Computed values

We ran r2SCAN+D3(BJ) on Hf3S5Se (space group Cm) and found that its mean distance d_avg of the 6 nearest atoms from the Hf site is 2.562 Å.